First-principles data

[r2SCAN] SrCaCuScO3S (P4/nmm, no. 129): unit cell volume (16 atoms) = 238.4 Å³, volume per atom = 14.90 Å³
[r2SCAN+D4] Bi3SI7 (P3m1): cell volume V (11 atoms) = 449.7 Å³, volume per atom = 40.88 Å³
[PBE] TiCoCu2 (P4mm): cell volume (Z = 1) = 50.52 Å³, volume per atom = 12.63 Å³
[PET-OMat-S (machine-learned potential)] Zn3S2Se (I-4m2, no. 119): conventional cell volume = 255.6 Å³, number of formula units Z = 2, volume per atom = 21.30 Å³
[PBE+D3(BJ)] SiTe2 (Ibam): unit cell volume = 383.5 Å³, number of atoms in the cell = 12
[r2SCAN+U] Fe5Ti2WO12 (P1, no. 1): unit cell volume (20 atoms) = 214.4 Å³
[optB88-vdW] Li2AuGa (F-43m, no. 216): unit cell volume (16 atoms) = 242.9 Å³
[r2SCAN] ScGaAs2 (Pna2_1, no. 33): cell volume V (16 atoms) = 382.9 Å³
[r2SCAN] NdAlO3 (R-3c, no. 167): unit cell volume (hexagonal axes, Z = 6) = 317.7 Å³, volume per atom = 10.59 Å³
[r2SCAN+rVV10] YTaS4 (C2/c, no. 15): cell volume = 572.9 Å³, number of formula units Z = 4
[PBEsol] Mg5PdAl (P4/mmm, no. 123): cell volume V (7 atoms) = 141.7 Å³
[PBEsol] CuInSTe (Cc, no. 9): cell volume = 396.2 Å³, number of atoms in the cell = 16
[r2SCAN+rVV10] TiWTaC3 (P3m1, no. 156): volume of the conventional unit cell = 62.84 Å³, number of atoms in the cell = 6
[optB88-vdW] LaPdZnGe2 (I-4m2, no. 119): cell volume V (10 atoms) = 201.7 Å³
[r2SCAN] Ta2WB2 (P4/mbm, no. 127): unit-cell volume = 121.6 Å³, number of formula units Z = 2
[BLYP] benitoite-type BaTiSi3O9: unit cell volume = 394.2 Å³, number of atoms in the cell = 28, volume per atom = 14.08 Å³